{"compound": "WMnGaC", "space_group": "No. 187", "method": "TASK", "remark": "another spin order may be lower", "magnetic moment [μB/formula unit]": 2.26}
{"compound": "FeCo2Ni5", "space_group": "No. 6", "method": "PBEsol", "remark": "another spin order may be lower", "magnetic moment per formula unit [μB]": 8.89}
{"compound": "zircon-type NbBO4", "method": "r²SCAN", "total spin moment per formula unit [μB]": 0.00}
{"compound": "Nb2Co3Ga", "space_group": "No. 194", "method": "r²SCAN", "total spin moment [μB per formula unit]": 6.43}
{"compound": "L12 FePd3", "space_group": "No. 221", "method": "PBE", "net magnetic moment [μB per formula unit]": 4.32}
{"compound": "CrVO3", "space_group": "No. 155", "method": "WC", "magnetic moment [μB per formula unit]": 0.00}
{"compound": "Sr2As7I", "space_group": "P21/m", "method": "r²SCAN", "net magnetic moment [μB per formula unit]": 0.00}
{"compound": "LiCrO2", "space_group": "C2/m", "method": "r²SCAN+U", "magnetic moment [μB/formula unit]": 0.00}
{"compound": "Cu4ZnGa2GeS8", "space_group": "P-42m", "method": "r²SCAN+rVV10", "magnetic moment [μB per formula unit]": 0.00}
{"compound": "Lu3AuO", "space_group": "No. 221", "method": "r²SCAN", "total magnetic moment per formula unit [μB]": 0.00}
{"compound": "B2 AuCd", "space_group": "No. 221", "method": "PBEsol", "net magnetic moment [μB per formula unit]": 0.00}
{"compound": "MgMn2Te3", "space_group": "No. 164", "method": "PBEsol", "total magnetic moment [μB per formula unit]": 0.00}
{"compound": "V3MoO6", "space_group": "No. 146", "method": "r²SCANh", "magnetic moment [μB per formula unit]": 0.00}
{"compound": "MgMnN2", "space_group": "No. 227", "method": "PBE", "magnetic moment [μB per formula unit]": 0.00}
{"compound": "HgMoO4", "space_group": "C2/c", "method": "r²SCAN+D4", "total spin moment [μB per formula unit]": 0.00}
{"compound": "tetragonal Sr2NiWO6", "method": "PBEsol+U", "remark": "not the ground state", "total spin moment per formula unit [μB]": 2.0}
{"compound": "Pd5B3", "space_group": "No. 140", "method": "r²SCAN", "magnetic moment [μB per formula unit]": 0.00}
{"compound": "LaPt3B2", "space_group": "No. 191", "method": "r²SCAN", "total spin moment [μB per formula unit]": 0.27}
{"compound": "La2Sc2O", "space_group": "P4/mmm", "method": "r²SCAN", "net moment [μB/formula unit]": 0.00}
{"compound": "post-perovskite CaIrO3", "method": "revTPSS", "remark": "in its own antiferromagnetic order", "net magnetic moment [μB per formula unit]": 0.00}
{"compound": "Ir2CoGe", "space_group": "No. 139", "method": "r²SCAN", "magnetic moment [μB/formula unit]": 2.21}
{"compound": "Zr3N2", "space_group": "R-3c", "method": "r²SCAN", "magnetic moment [μB per formula unit]": 0.00}
{"compound": "CuTaCl6", "space_group": "No. 146", "method": "r²SCAN", "magnetic moment [μB per formula unit]": 0.00}
{"compound": "cubic Laves phase GdFe2", "method": "LDA", "net magnetic moment per f.u. [μ_B]": 4.33}